Within r2SCAN, FePt4 [R-3m] is found to have a hull distance of 112 meV per atom, a cohesive energy of the solid of 5.62 eV per atom, a density of states at the Fermi level of 0.94 per eV per atom, a bare Sommerfeld coefficient of 11.05 mJ/(mol K²), a density of 18.76 g/cm^3 and a formation energy with SOC of -0.129 eV per atom.